Simulation summary

Task: estimate the SCAN+rVV10 result for Cu1 Ir1 Ru1 Ta1 (Pmmm).
Answer: density of states within about 0.2 eV of the Fermi level 0.848 states/eV per atom and mean Fermi velocity 2.932 10⁵ m/s

Q: What does PBEsol give for V4Ir (C2/m) (remark: without LO-TO splitting)?
A: The top optical phonon is 313 cm-1.

Task: estimate the r2SCAN+SOC result for pirquitasite (Ag2ZnSnS4) (I-4).
Answer: energy of formation -0.52 eV/atom

Q: What does r2SCAN+rVV10 give for cubic TiW (110) [bcc (110)] on CdSb-type ZnAs (010) (remark: this method failed a lab check: work of separation)?
A: The work of separation is 2.67 J/m².